Computed values

When K₃B₆O₁₀Br (R3m, no. 160) is calculated with r²SCAN (remark: signs depend on the cell's orientation), the ions' part of the Pockels coefficient (r22) is -0.27 pm/V, the ions' part of the Pockels coefficient (r51) is 0.29 pm/V, the ions' part of the Pockels coefficient (r13) is 0.23 pm/V and the ions' part of the Pockels coefficient (r33) is 0.39 pm/V.

When TaW₃ (Immm, no. 71) (+1% biaxial strain in the (001) plane) is calculated with EAM (force field) (remark: without LO-TO splitting), the highest zone-center phonon is 218 cm⁻¹.

We ran HSE06+SOC on the Ga₀.₃₁₂₅Al₀.₆₈₇₅As/Ga₀.₆₂₅In₀.₃₇₅P heterojunction, coherently strained to (001)-oriented GaAs and found that its electron barrier from the first layer into the second is -0.057 eV, its hole barrier from the first layer into the second is 0.054 eV, its calculated first layer's gap is 1.954 eV and its calculated second layer's gap is 1.951 eV.

When ScRh₄ZnIn₂ (P4/mmm, no. 123) is calculated with r²SCAN, the shear modulus is 78.3 GPa, the Young's modulus is 204 GPa, the Poisson ratio is 0.30, the density is 10 g/cm³, the hydrostatic bulk modulus is 173 GPa and the universal anisotropy index is 0.09.